compound; space group; method; result
monoclinic VW₂; C2/m, no. 12; DFT (PBEsol); "cell volume 176.9 Å³; number of atoms in the cell 12; volume per atom 14.74 Å³"
tetragonal LaB₅C; P4mm, no. 99; r2SCAN meta-GGA; unit cell volume (Z = 1) 68.39 Å³